DFT results

Within r2SCAN, Al<sub>4</sub>BaS<sub>7</sub> (space group Pmn2<sub>1</sub>) is found to have a phonon contribution to the Helmholtz free energy (T = 50 K) of 48 meV atom⁻¹, a phonon contribution to the Helmholtz free energy (T = 100 K) of 45 meV atom⁻¹, a phonon contribution to the Helmholtz free energy (T = 200 K) of 30 meV atom⁻¹, a phonon contribution to the Helmholtz free energy (T = 298 K) of 6 meV atom⁻¹, a phonon contribution to the Helmholtz free energy (T = 600 K) of -106 meV atom⁻¹ and a phonon contribution to the Helmholtz free energy (T = 1000 K) of -312 meV atom⁻¹.
Bi<sub>2</sub>Sr<sub>6</sub>SbN (space group P2<sub>1</sub>/c) was studied in r²SCAN+rVV10 shifted to the HSE06 gap, where its calculated energy difference ΔE (absorption onset minus band gap) equals 0.17 eV, its photon energy at which the direct absorption coefficient reaches 10 μm⁻¹ equals 1.82 eV, its 589 nm absorption coefficient due to k-conserving transitions equals 17 per μm and its ideal solar conversion efficiency of a 0.5 micron thick PV cell without phonon-assisted absorption equals 26.1 %.